DFT results

CaCuAsF in No. 129
functional: r2SCAN
volume of the unit cell (8 atoms): 130.7 Å³
volume per atom: 16.34 Å³

Ti in Fm-3m
functional: LDA
volume of the unit cell (4 atoms): 63.91 Å³

Be2(BO3)(OH) in No. 61
functional: PBE0
volume of the unit cell (64 atoms): 529.3 Å³
volume per atom: 8.270 Å³

Cu3B7O13 in No. 219
functional: r2SCAN+U
volume of the unit cell (Z = 8): 1733 Å³

IrCu3 in No. 129
functional: PBEsol
volume of the unit cell: 97.32 Å³
number of formula units Z: 2

TlHf2S4 in P2/c
functional: r2SCAN
volume of the unit cell (14 atoms): 360.2 Å³

shcherbinaite (vanadium pentoxide)
functional: r2SCAN
volume of the unit cell (14 atoms): 178.4 Å³
volume per atom: 12.74 Å³

CaTaO3 in No. 161
functional: MACE-MPA-0 (machine-learned potential)
volume of the unit cell (hexagonal axes): 380.2 Å³
number of formula units Z: 6
volume per atom: 12.67 Å³